Crystal  Space group  System  Theory  Conduction-band effective mass [m₀]
KAgF2  P63/mmc  -  r²SCAN  0.58
Ba2CrSbSO5  I4mm  -  HSE  0.43
yttrium zirconium selenide Y2Zr2Se7  C2/m  -  r²SCAN  0.98
beryllium mercury zinc sulfide Be3Hg2Zn3S8  P3m1  -  GGA-PBEsol  0.20
Sr4HfO6  R-3c  -  r²SCAN  1.90
Li2MgGeS4  Pmn21  -  r²SCAN  0.84
Na2BaBe2F8  R-3m  on the lattice of Na2SrBe2F8  GGA-PBEsol  0.54
cesium copper fluoride Cs2Cu2F7  C2/m  -  r²SCAN  31.00